First-principles data

Formula	Space group	Functional	Refractive index at 589 nm (along a)	Refractive index at 589 nm (along b)	Refractive index at 589 nm (along c)
KCuUTe3	Cmcm	r2SCAN+rVV10 shifted to the HSE06 gap	3.32	2.76	4.30